{"compound": "AgMg2InS4", "space_group": "I-42m", "system": "Mg vacancy, in the growth that favours it most", "method": "r²SCAN with HSE06 band edges", "remark": "further charges may be stable", "formation energy at the VBM for charge state +4 [eV]": 2.37, "formation energy at the VBM for charge state +3 [eV]": 1.72, "formation energy at the VBM for charge state +2 [eV]": 1.55, "formation energy at the VBM for charge state -1 [eV]": 3.29, "formation energy at the VBM for charge state -2 [eV]": 4.88}